{"compound": "tetragonal Cu₄EuP₃", "space_group": "#123", "method": "DFT (PBEsol)", "transport electron phonon coupling (carriers by spin, minority)": 0.40}